Calculated properties

- C24H20Br2N2O4 in P-1, No. 2: r2SCAN+rVV10 shifted to the HSE06 gap onset of direct absorption at 1 per μm 5.08 eV, calculated onset above band gap 0.12 eV, onset of direct absorption at 10 per μm 5.16 eV, direct absorption at 589 nm 0.00 per μm, efficiency of an ideal solar cell 0.5 μm thick by direct absorption 0.0 %
- Co2FeSnO6 in R3: r2SCAN+U shifted to the HSE06 gap onset of direct absorption at 1 per μm 3.32 eV, calculated onset above band gap 0.31 eV, onset of direct absorption at 10 per μm 3.67 eV, direct absorption at 589 nm 0.00 per μm, efficiency of an ideal solar cell 0.5 μm thick by direct absorption 1.9 %
- FeCa2O3Br in P4/nmm, No. 129: r2SCAN+U+rVV10 shifted to the HSE06 gap onset of direct absorption at 1 per μm 4.01 eV, calculated onset above band gap 0.13 eV, onset of direct absorption at 10 per μm 4.15 eV, direct absorption at 589 nm 0.00 per μm, efficiency of an ideal solar cell 0.5 μm thick by direct absorption 0.0 %
- manganese(II) thiocyanate (Mn(SCN)2) in C2/m, No. 12: r2SCAN+rVV10 shifted to the HSE06 gap onset of direct absorption at 1 per μm 3.91 eV, calculated onset above band gap 0.21 eV, onset of direct absorption at 10 per μm 3.96 eV, direct absorption at 589 nm 0.00 per μm, efficiency of an ideal solar cell 0.5 μm thick by direct absorption 0.1 %
- C6H4CuN6O2 in P21/m, No. 11: r2SCAN+rVV10 shifted to the HSE06 gap onset of direct absorption at 1 per μm 3.96 eV, calculated onset above band gap 0.05 eV, onset of direct absorption at 10 per μm 4.03 eV, direct absorption at 589 nm 0.00 per μm, efficiency of an ideal solar cell 0.5 μm thick by direct absorption 0.0 %
- Cs2RbPbBr5 in Immm: r2SCAN shifted to the HSE06 gap+SOC onset of direct absorption at 1 per μm 2.83 eV, calculated onset above band gap 0.10 eV, onset of direct absorption at 10 per μm 2.83 eV, direct absorption at 589 nm 0.00 per μm, efficiency of an ideal solar cell 0.5 μm thick by direct absorption 6.1 %
- WNaKO2F4 in P4/nmm, No. 129: r2SCAN shifted to the HSE06 gap onset of direct absorption at 1 per μm 4.50 eV, calculated onset above band gap 0.42 eV, onset of direct absorption at 10 per μm 6.12 eV, direct absorption at 589 nm 0.00 per μm, efficiency of an ideal solar cell 0.5 μm thick by direct absorption 0.0 %
- sodium hexafluoroindate (Na3InF6) in R-3, No. 148: r2SCAN shifted to the HSE06 gap onset of direct absorption at 1 per μm 7.75 eV, calculated onset above band gap 0.17 eV, onset of direct absorption at 10 per μm 8.09 eV, direct absorption at 589 nm 0.00 per μm, efficiency of an ideal solar cell 0.5 μm thick by direct absorption 0.0 %
- thallium hexafluorophosphate (TlPF6) in R-3, No. 148: r2SCAN shifted to the HSE06 gap+SOC onset of direct absorption at 1 per μm 7.05 eV, calculated onset above band gap 0.06 eV, onset of direct absorption at 10 per μm 7.08 eV, direct absorption at 589 nm 0.00 per μm, efficiency of an ideal solar cell 0.5 μm thick by direct absorption 0.0 %
- NiLi3NaTeO6 in C2, No. 5: r2SCAN+U shifted to the HSE06 gap onset of direct absorption at 1 per μm 5.15 eV, calculated onset above band gap 0.82 eV, onset of direct absorption at 10 per μm 5.54 eV, direct absorption at 589 nm 0.00 per μm, efficiency of an ideal solar cell 0.5 μm thick by direct absorption 0.0 %
- C13H14N2O4S2 in P21: r2SCAN+rVV10 shifted to the HSE06 gap onset of direct absorption at 1 per μm 5.10 eV, calculated onset above band gap 0.20 eV, onset of direct absorption at 10 per μm 5.13 eV, direct absorption at 589 nm 0.00 per μm, efficiency of an ideal solar cell 0.5 μm thick by direct absorption 0.0 %
- C10H14N4O2 in Cc, No. 9: r2SCAN+rVV10 shifted to the HSE06 gap onset of direct absorption at 1 per μm 4.84 eV, calculated onset above band gap 0.10 eV, onset of direct absorption at 10 per μm 5.08 eV, direct absorption at 589 nm 0.00 per μm, efficiency of an ideal solar cell 0.5 μm thick by direct absorption 0.0 %
- fluorophenol (C6H5OF) in P21, No. 4: r2SCAN+rVV10 shifted to the HSE06 gap onset of direct absorption at 1 per μm 4.98 eV, calculated onset above band gap 0.04 eV, onset of direct absorption at 10 per μm 5.02 eV, direct absorption at 589 nm 0.00 per μm, efficiency of an ideal solar cell 0.5 μm thick by direct absorption 0.0 %
- HgRbAsCl6 in P312, No. 149: r2SCAN+rVV10 shifted to the HSE06 gap onset of direct absorption at 1 per μm 4.10 eV, calculated onset above band gap 0.32 eV, onset of direct absorption at 10 per μm 4.63 eV, direct absorption at 589 nm 0.00 per μm, efficiency of an ideal solar cell 0.5 μm thick by direct absorption 0.0 %
- EuCsP4O12 in P21/c, No. 14: r2SCAN shifted to the HSE06 gap onset of direct absorption at 1 per μm 3.67 eV, calculated onset above band gap 0.02 eV, onset of direct absorption at 10 per μm 9.71 eV, direct absorption at 589 nm 0.00 per μm, efficiency of an ideal solar cell 0.5 μm thick by direct absorption 0.6 %
- Sr5As3O12F apatite: r2SCAN shifted to the HSE06 gap onset of direct absorption at 1 per μm 6.46 eV, calculated onset above band gap 0.37 eV, onset of direct absorption at 10 per μm 7.00 eV, direct absorption at 589 nm 0.00 per μm, efficiency of an ideal solar cell 0.5 μm thick by direct absorption 0.0 %